Computed values

Calculations on W₂Mo₉ (C2/m, no. 12) with r2SCAN meta-GGA yield a ⟨q_Bader⟩(W) of -0.12 e and a ⟨q_Bader⟩(Mo) of 0.03 e.
Calculations on As in place of Ge at the interface of TiGe2(010) on Ge(001) (1.24×10¹⁴ per cm²) with HSE06 hybrid DFT (remark: an idealized interface; the same calculation in r2SCAN failed its lab check) yield a Schottky barrier height change for electrons relative to the clean interface of 0.00 eV.
With r2SCAN meta-GGA, we obtain for the (1 0 1) face of CaAl₄ (I4/mmm, no. 139) (terminated by half a layer of Ca, with Al beneath) an out-of-plane displacement of outer calcium atoms (positive away from the slab centre) of -0.44 Å.
Calculations on YAgTeSe (P21) with r2SCAN+rVV10 yield an occupied Te 5p band center relative to the valence band maximum of -2.63 eV, a Se 4p orbital occupancy per atom of 4.8 and an occupied Se 4p band center relative to the valence band maximum of -3.23 eV.
Calculations on Sn on In's site in In6WO12 (R-3) with r2SCAN with HSE06 band edges (remark: further charges may be stable) yield a number of unpaired electrons in the +1 charge state of 0.00 and a number of unpaired electrons in the 0 charge state of 1.
With r2SCAN meta-GGA, we obtain for Rh2PtGa2 (P-3m1) a modulus of elasticity in shear of 59.2 GPa, a modulus of elasticity in tension of 160 GPa, a Poisson ratio of 0.35, a mass per unit volume of 11.8 g/cm³, a bulk modulus of elasticity of 184 GPa and a universal elastic anisotropy (AU) of 0.23.
Calculations on MgBe₂N₂ (P-3m1, no. 164) with G0W0@r2SCAN yield a calculated direct QP gap (G₀W₀+SOC) of 7.38 eV and a calculated ΔEg (direct minus fundamental, SOC-corrected G0W0) of 1.16 eV.
Calculations on NaCa₂PuS₄ (P2/m, no. 10) with r2SCAN meta-GGA yield a Pu–S nearest-neighbor distance of 2.79 Å, a Ca–S nearest-neighbor distance of 2.81 Å and a Na–S nearest-neighbor distance of 2.83 Å.
Calculations on FrCsAgInCl₆ (F-43m, no. 216) with PET-MAD-S 1.6 (machine-learned potential) yield an incompressibility of 31 GPa.
Calculations on RbAmGeS4 (P21) with r2SCAN+rVV10 yield an energy above hull (E_hull) of 0.0 meV/atom, a cohesive energy of the solid of 4.16 eV per atom, a mass per unit volume of 4.72 g/cm³ and an energy of formation including the spin-orbit interaction of -1.344 eV per atom.
With r2SCAN+rVV10, we obtain for HgGaSbTe (R3m, no. 160) a small-sphere absorption in water over the 400–700 nm range of 9.8 μm²/μm³ and a small-sphere absorption in water over the 700–1350 nm range of 1.9 μm²/μm³.
Calculations on Rb₄Te₂S₅ (Cm, no. 8) with r2SCAN+rVV10 yield a conduction-band effective mass along b of 0.44 m0, an electron effective mass perpendicular to the bc plane of 0.81 m0 and an electron effective mass along c of 4.8 m0.
Calculations on SrHfF₆ (P2₁/c, no. 14) with r2SCAN meta-GGA yield a stiffness matrix element C44 of 16.3 GPa, a stiffness matrix element C55 of 17.4 GPa, a stiffness matrix element C66 of 33.9 GPa, a stiffness matrix element C15 of 3.2 GPa, a stiffness matrix element C25 of 1.7 GPa and a stiffness matrix element C35 of 13.3 GPa.
With HSE06 hybrid DFT, we obtain for scandium incorporated on the aluminum site in a-AlN (remark: this method missed its lab check in oxides; a learned potential made the glass; only 2 of 6 sites gave a value) a std. dev. over sites, vertical level vs. VBM, -1 → 0 of 0.49 eV.
With HSE06 hybrid DFT, we obtain for C₁₈H₁₁ClN₂S (P-1, no. 2) a calculated smallest valence-to-conduction band separation at the same k-point of 3.63 eV and a calculated fundamental gap including spin–orbit effects of 3.57 eV.
Calculations on MgO (Fm-3m) with RPA on RPBE's orbitals, for r2SCAN's lowest face yield a RPA surface energy of 1.05 J/m².
Calculations on Sc₃Mg₂Al (P4/mmm, no. 123) with r2SCAN meta-GGA yield a d(log moment)/d(log volume) of 0.59 and a bulk modulus of elasticity of 59.1 GPa.
Calculations on the (10-11) face of ScSe (P6₃/mmc, no. 194) with r2SCAN meta-GGA yield a surface energy σ of 1.00 J/m².
Calculations on SnNb₃S₆ (P6₃22, no. 182) with PBEsol + SOC yield a total e–ph coupling constant of 0.27, a relative contribution of the three lowest phonon branches to λ of 3 %, a superconducting transition temperature of 0.00 K, a superconducting Tc from anisotropic theory of 0.00 K, an electronic specific heat coefficient γ including electron-phonon enhancement of 8.8 mJ/(K² mol of formula units) and a D(EF) including both spins of 0.29 per eV per atom.
With r2SCAN+U, we obtain for TlAcFe₂O₆ (Imm2, no. 44) a hole effective mass along a of 0.64 m0, a hole mass parallel to the c-axis of 0.99 m0 and a hole effective mass along [010] of 14 m0.
With r2SCAN+rVV10, we obtain for BaEuSiS₄ (P2₁/m, no. 11) an energy above hull (E_hull) of 0.0 meV/atom, a cohesive energy of the solid of 4.98 eV per atom and a mass per unit volume of 4.24 g/cm³.
With r2SCAN meta-GGA, we obtain for La₂Ag₂Al₃ (Cmcm, no. 63) a ⟨q_Bader⟩(La) of 1.36 e, a ⟨q_Bader⟩(Ag) of -1.00 e and a ⟨q_Bader⟩(Al) of -0.24 e.
With r2SCAN meta-GGA, we obtain for In₂Zr₉N₈ (P-3m1, no. 164) a mass per unit volume of 7.35 g/cm³, an energy relative to the most stable decomposition products of 43 meV/atom, a cohesive energy of the solid of 6.63 eV per atom and a N(EF) of 0.39 per eV per atom.
With SCAN, we obtain for CaTlO₃ (Pm-3m, no. 221) a volume per atom of 14.6 A^3/atom.
With r2SCAN+rVV10, we obtain for Sr-terminated SrZrO₃(101) with a NiAl(110) overlayer (remark: this method failed a lab check: a work of adhesion's change between two substrates) a work of separation of 1.51 J/m², a min(W_sep, 2γ_metal) of 1.51 J/m² and a wetting angle θ of 104 deg.
Calculations on hole-type charge carriers in Zn(NO₃)₂·2H₂O (P2₁/c, no. 14) with HSE06 + SOC yield a thermoelectric power (TEP) at 300 K with doping of 1e+18 per cubic centimetre of 647 uV/K, a thermoelectric power (TEP) at 300 K with doping of 1e+19 per cubic centimetre of 450 uV/K, a thermoelectric power (TEP) at 300 K with doping of 1e+20 per cubic centimetre of 258 uV/K and a thermoelectric power (TEP) at 300 K with doping of 1e+21 per cubic centimetre of 102 uV/K.
With r2SCAN meta-GGA, we obtain for K5CoSeO2 (P4/mmm) a modulus of rigidity (Hill average) of 13.26 GPa, an E_VRH of 34.16 GPa, an elastic stiffness coefficient c11 of 50.33 GPa, an elastic stiffness coefficient c12 of 8.31 GPa, an elastic stiffness coefficient c13 of 15.77 GPa and an elastic stiffness coefficient c33 of 65.36 GPa.
With HSE06 hybrid DFT, we obtain for C₅H₅N₅ (P2₁/c, no. 14) a calculated VBM–CBM gap of 5.10 eV.
Calculations on BeHg₂Zn₂Se₅ (I-4m2, no. 119) with HSE06 hybrid DFT yield a lowest zone-center optical phonon frequency (negative if imaginary) of 26.98 cm-1.
With r2SCAN meta-GGA, we obtain for Ni6AlSi (P4/mmm) a ħω_p of 4.42 eV, a root mean square (RMS) electron velocity on the Fermi surface of 3.66 ×10⁵ m/s, a bulk resistivity × electron mean free path of 9.92 ×10⁻¹⁶ Ω m², a lowest Drude plasma frequency of 3.65 eV, a maximum plasma frequency of 5.67 eV and a resistivity × MFP along the best axis of 6.30 ×10⁻¹⁶ Ω m².
Calculations on Ca₄YO(BO₃)₃ (Cm, no. 8) with r2SCAN meta-GGA yield an electron effective mass along a direction 6° from [001] of 0.47 m0, a conduction-band effective mass along b of 0.77 m0 and a me* at 6° from the (100) plane normal of 1.2 m0.
With r2SCAN meta-GGA, we obtain for MnNi₅Sb (P4/mmm, no. 123) a Sb 5p orbital occupancy per atom of 3.6 and a Sb 5p-band center vs. EF (occupied states) of -4.27 eV.